First-principles data

RbAg2AuS2 (No. 12), +1.6% equibiaxial strain in (010), other strain components zero by DFT (r2SCAN) => lowest optical phonon at the zone centre (negative if imaginary) 42.93 cm⁻¹, mean electronic relative permittivity 4.698, long-wavelength refractive index (mean over directions) 2.167